Simulation summary

Al2 Ca2 O7 Si1 (P2₁, no. 4) was studied in DFT-r2SCAN (remark: signs depend on the cell's orientation), where its second-order non-linear optical coefficient d22 equals 0.27 pm/V, its second-order non-linear optical coefficient d14 equals 0.20 pm/V, its second-order non-linear optical coefficient d23 equals -0.15 pm/V and its second-order non-linear optical coefficient d16 equals 0.15 pm/V. Within DFT-r2SCAN, C1 Cd1 N2 (R3̄m, no. 166) is found to have a gravimetric heat capacity at constant volume (298 K) of 0.453 J/g·K. Pt1 S6 Sn1 Ta1 (Cm, no. 8) was studied in rVV10, where its formation enthalpy equals -0.65 eV per atom. Within DFT-r2SCAN, Co1 Ti1 Zr1 (P4/nmm, no. 129) is found to have a zirconium electric field gradient (Vzz) of 4.33 ×10²¹ V/m², an electric field gradient asymmetry η at the zirconium nucleus of 0.00, a modulus of the zirconium nuclear quadrupole coupling e²Qq/h of 18.4 MHz, a position of the highest-frequency peak in the zirconium NQR spectrum of 5.53 MHz, a titanium electric field gradient (Vzz) of 1.13 ×10²¹ V/m² and an electric field gradient asymmetry η at the titanium nucleus of 0.00. Au1 Cu1 Sn1 (I4/mmm, no. 139) (+1.5% biaxial strain in the (001) plane, other dimensions held) was studied in DFT-PBEsol, where its lowest zone-centre optic mode frequency (negative when imaginary) equals 21.56 1/cm. C2 K2 O6 Pt1 (C2/m, no. 12) was studied in DFT-r2SCAN, where its energy separation between the two highest valence bands equals 0.54 eV. Ba2 Bi3 Pd1 (Pmm2, no. 25) was studied in r²SCAN+rVV10, where its resistivity × MFP, worst axis equals 49.5 ×10⁻¹⁶ Ω m². As1 Zn1 (Cm, no. 8) was studied in DFT-r2SCAN, where its unscreened Drude plasma frequency ħω_p equals 1.71 eV, its smallest principal Drude plasma energy ħω_p equals 0.81 eV, its position of the lowest plasmon resonance equals 15.34 eV, its onset of interband transitions equals 0.56 eV and its total solar absorptance of an opaque surface equals 61 %. zinc-blende TlP was studied in DFT-r2SCAN, where its net magnetic moment μ equals 0.00 μB per atom. Ca2 Fe2 O5 (Ima2, no. 46) was studied in r²SCAN+U shifted to the HSE06 gap, where its index of refraction along a at a wavelength of 589 nm equals 2.13, its refractive index along the b axis at 589 nm equals 2.10 and its refractive index along the c axis at 589 nm equals 2.08. Within DFT-HSE06, Al1 As4 B2 Ga1 (Amm2, no. 38) is found to have a formation enthalpy of -0.11 eV per atom. Within DFT-HSE06, Cd3 Mg2 S4 Se1 (R3m, no. 160) (remark: without LO-TO splitting) is found to have a maximum zone-center phonon frequency (no LO-TO splitting) of 376 1/cm. Br6 K1 Na1 U1 (P3̄1c, no. 163) was studied in r²SCAN+U shifted to the HSE06 gap, where its static refractive index n(0) equals 1.71, its ε∞ equals 2.93, its n(589 nm) equals 1.75, its static electronic birefringence equals 0.007, its birefringence Δn at 589 nm equals 0.009 and its νd equals 26. A Ni_B center in h-BN (P6₃/mmc, no. 194) was studied in r²SCAN+rVV10 with HSE06 band edges, where its donor level (+/0) above Ev equals 1.03 eV, its donor ionization energy (+/0) equals 4.49 eV, its acceptor ionization energy (0/−) equals 2.71 eV, its acceptor level (0/−) below Ec equals 2.81 eV, its double acceptor level (−/2−) above Ev equals 5.22 eV and its double acceptor level (−/2−) below Ec equals 0.30 eV. Nb1 S2 (C2/m, no. 12) was studied in r²SCAN+rVV10, where its net magnetic moment μ equals 0.00 μB per atom. Within DFT-PBEsol, NiSnCl6 (R-3) (remark: doubtful) is found to have a hole effective mass mh* harmonically averaged over directions of 4.090 m_0.